At the r²SCAN+rVV10 level, Ag3Cl8Pb [#8] shows a distance to the convex hull of 60 meV/atom, a cohesive energy (E_coh) of 2.66 eV/atom, an electronic DOS g(EF) of 0.37 per eV per atom, a band value of the electronic specific heat coefficient of 10.6 mJ/(mol K²), a density of 4.48 g/cm3 and an E_form (SOC) of -0.712 eV/atom.

According to r²SCAN+rVV10, non-crystalline Hf-Si-Mg-Ti-O (cation ratio Hf:Si:Mg:Ti = 45:28:18:9) (remark: a learned potential made the glass) has a lattice vibrational entropy at 300 K of 2.13 k_B per atom and a zero-point vibrational energy of 79.8 meV/atom.

According to PBEsol+DMFT, NbTe [P-6m2] has an electronic specific-heat coefficient γ of 4.292 mJ/(mol K²).

At the DFT (r2SCAN) level, Fe2TaZr [#225] shows a distance to the convex hull of 137 meV/atom, a cohesive energy (E_coh) of 5.76 eV/atom, an electronic DOS g(EF) of 0.64 per eV per atom, a band value of the electronic specific heat coefficient of 6.04 mJ/(mol K²), a density of 10.5 g/cm3 and an E_form (SOC) of -0.021 eV/atom.